DFT results

LaRhCuP2 (I-4m2)
functional: r2SCAN
per-atom electron population of the occupied Cu(3d) states: 9.7
occupied Cu 3d band center relative to the Fermi level: -3.59 eV
per-atom electron population of the occupied P(3p) states: 3.6
occupied P 3p band center relative to the Fermi level: -4.59 eV

zinc molybdenum oxide (P21/c)
functional: r2SCAN
per-atom electron population of the occupied Zn(3d) states: 9.9
VBM-referenced center of mass of the occupied Zn 3d partial DOS: -4.00 eV
per-atom electron population of the occupied Mo(4d) states: 3.4
VBM-referenced center of mass of the occupied Mo 4d partial DOS: -3.88 eV
per-atom electron population of the occupied O(2p) states: 4.9
VBM-referenced center of mass of the occupied O 2p partial DOS: -2.33 eV

Pd9AuSn2 (P4/mmm)
functional: r2SCAN
per-atom electron population of the occupied Sn(5p) states: 2.4
occupied Sn 5p band center relative to the Fermi level: -4.25 eV

TeSO4 (C2/c)
functional: r2SCAN+rVV10
per-atom electron population of the occupied Te(5s) states: 1.4
VBM-referenced center of mass of the occupied Te 5s partial DOS: -8.45 eV
per-atom electron population of the occupied Te(5p) states: 1.9
VBM-referenced center of mass of the occupied Te 5p partial DOS: -4.16 eV
per-atom electron population of the occupied S(3p) states: 2.2
VBM-referenced center of mass of the occupied S 3p partial DOS: -5.46 eV

LaMg4Ag (P-62m)
functional: r2SCAN
per-atom electron population of the occupied La(5d) states: 3.1
occupied La 5d band center relative to the Fermi level: -1.17 eV
per-atom electron population of the occupied La(4f) states: 0.1
occupied La 4f band center relative to the Fermi level: -1.02 eV
per-atom electron population of the occupied Ag(4d) states: 9.8
occupied Ag 4d band center relative to the Fermi level: -5.23 eV

Ca8NiIn2 (C2/m)
functional: r2SCAN
per-atom electron population of the occupied Ni(3d) states: 9.1
occupied Ni 3d band center relative to the Fermi level: -1.46 eV
per-atom electron population of the occupied In(5s) states: 1.7
occupied In 5s band center relative to the Fermi level: -5.18 eV
per-atom electron population of the occupied In(5p) states: 3.9
occupied In 5p band center relative to the Fermi level: -1.12 eV

Sr2CaAl2Sb4 (C2/m)
functional: r2SCAN+rVV10
per-atom electron population of the occupied Al(3p) states: 2.0
per-atom electron population of the occupied Sb(5s) states: 1.6
occupied Sb 5s band center relative to the Fermi level: -9.32 eV
per-atom electron population of the occupied Sb(5p) states: 4.3
occupied Sb 5p band center relative to the Fermi level: -2.54 eV

La2Pt5B (I4mm)
functional: r2SCAN
per-atom electron population of the occupied La(5d) states: 2.0
occupied La 5d band center relative to the Fermi level: -3.56 eV
per-atom electron population of the occupied La(4f) states: 0.2
occupied La 4f band center relative to the Fermi level: -2.70 eV
per-atom electron population of the occupied Pt(5d) states: 8.9
occupied Pt 5d band center relative to the Fermi level: -3.43 eV

C6H13Cl2NO (P-1)
functional: r2SCAN+rVV10
per-atom electron population of the occupied C(2p) states: 2.8
VBM-referenced center of mass of the occupied C 2p partial DOS: -5.16 eV
per-atom electron population of the occupied H(1s) states: 0.7
VBM-referenced center of mass of the occupied H 1s partial DOS: -5.26 eV
per-atom electron population of the occupied O(2p) states: 4.5
VBM-referenced center of mass of the occupied O 2p partial DOS: -3.46 eV

KMo(SO4)2 (P-3)
functional: r2SCAN+U
per-atom electron population of the occupied O(2p) states: 4.9
VBM-referenced center of mass of the occupied O 2p partial DOS: -4.06 eV

Pb2InI5 (I4/mcm)
functional: r2SCAN+rVV10
per-atom electron population of the occupied I(5p) states: 5.3
VBM-referenced center of mass of the occupied I 5p partial DOS: -1.55 eV

CdTcO4Br (C2/m)
functional: r2SCAN
per-atom electron population of the occupied Cd(4d) states: 9.9
VBM-referenced center of mass of the occupied Cd 4d partial DOS: -7.04 eV
per-atom electron population of the occupied Tc(4d) states: 4.2
VBM-referenced center of mass of the occupied Tc 4d partial DOS: -5.70 eV
per-atom electron population of the occupied O(2p) states: 4.7
VBM-referenced center of mass of the occupied O 2p partial DOS: -3.44 eV

Ni3Mn(PO4)4 (Pm)
functional: r2SCAN+U
per-atom electron population of the occupied Ni(3d) states: 8.1
occupied Ni 3d band center relative to the Fermi level: -3.13 eV
per-atom electron population of the occupied Mn(3d) states: 4.8
occupied Mn 3d band center relative to the Fermi level: -4.65 eV
per-atom electron population of the occupied P(3p) states: 1.0
occupied P 3p band center relative to the Fermi level: -5.59 eV

BaCu5AgP2 (P4/mmm)
functional: r2SCAN
per-atom electron population of the occupied P(3p) states: 4.4
occupied P 3p band center relative to the Fermi level: -3.64 eV

CaZnAl3 (I4mm)
functional: r2SCAN
per-atom electron population of the occupied Zn(3d) states: 9.9
occupied Zn 3d band center relative to the Fermi level: -7.82 eV
per-atom electron population of the occupied Al(3p) states: 2.6
occupied Al 3p band center relative to the Fermi level: -3.16 eV

K3Na2AgF9 (C2/m)
functional: r2SCAN
per-atom electron population of the occupied K(3p) states: 6.0
occupied K 3p band center relative to the Fermi level: -10.46 eV
per-atom electron population of the occupied Ag(4d) states: 8.7
occupied Ag 4d band center relative to the Fermi level: -5.02 eV
per-atom electron population of the occupied F(2p) states: 5.7
occupied F 2p band center relative to the Fermi level: -2.08 eV

HfSnGe2O7 (C2)
functional: r2SCAN
per-atom electron population of the occupied Ge(4s) states: 0.5
VBM-referenced center of mass of the occupied Ge 4s partial DOS: -8.69 eV
per-atom electron population of the occupied Ge(4p) states: 1.0
VBM-referenced center of mass of the occupied Ge 4p partial DOS: -5.56 eV
per-atom electron population of the occupied O(2p) states: 5.0
VBM-referenced center of mass of the occupied O 2p partial DOS: -3.82 eV

Sc2AgIn5 (Pbam)
functional: r2SCAN
per-atom electron population of the occupied Sc(3d) states: 2.0
occupied Sc 3d band center relative to the Fermi level: -1.59 eV
per-atom electron population of the occupied Ag(4d) states: 9.8
occupied Ag 4d band center relative to the Fermi level: -5.16 eV
per-atom electron population of the occupied In(5s) states: 1.1
occupied In 5s band center relative to the Fermi level: -5.71 eV

PbPuF6 (R-3m)
functional: r2SCAN+U
per-atom electron population of the occupied Pu(5f) states: 4.6
VBM-referenced center of mass of the occupied Pu 5f partial DOS: -1.57 eV
per-atom electron population of the occupied F(2p) states: 5.5
VBM-referenced center of mass of the occupied F 2p partial DOS: -3.45 eV

Na2U2SiO8F2 (I41/amd)
functional: r2SCAN
per-atom electron population of the occupied U(6d) states: 1.6
VBM-referenced center of mass of the occupied U 6d partial DOS: -3.24 eV
per-atom electron population of the occupied U(5f) states: 2.5
VBM-referenced center of mass of the occupied U 5f partial DOS: -1.74 eV
per-atom electron population of the occupied Si(3p) states: 0.8
VBM-referenced center of mass of the occupied Si 3p partial DOS: -3.97 eV

LaCoAsO6 (C2)
functional: r2SCAN+U
per-atom electron population of the occupied La(5d) states: 1.0
VBM-referenced center of mass of the occupied La 5d partial DOS: -3.08 eV
per-atom electron population of the occupied La(4f) states: 0.2
VBM-referenced center of mass of the occupied La 4f partial DOS: -1.89 eV
per-atom electron population of the occupied Co(3d) states: 6.9
VBM-referenced center of mass of the occupied Co 3d partial DOS: -3.31 eV

La2Y2Pt3 (I213)
functional: r2SCAN
per-atom electron population of the occupied La(5d) states: 2.2
occupied La 5d band center relative to the Fermi level: -2.80 eV
per-atom electron population of the occupied La(4f) states: 0.2
occupied La 4f band center relative to the Fermi level: -2.57 eV
per-atom electron population of the occupied Y(4d) states: 1.8
occupied Y 4d band center relative to the Fermi level: -2.62 eV

BaPtZnSn2 (P4/nmm)
functional: r2SCAN
per-atom electron population of the occupied Sn(5s) states: 1.6
occupied Sn 5s band center relative to the Fermi level: -7.45 eV
per-atom electron population of the occupied Sn(5p) states: 3.3
occupied Sn 5p band center relative to the Fermi level: -2.71 eV

C16H15N3O2 (P-1)
functional: r2SCAN+rVV10
per-atom electron population of the occupied N(2p) states: 3.4
VBM-referenced center of mass of the occupied N 2p partial DOS: -6.00 eV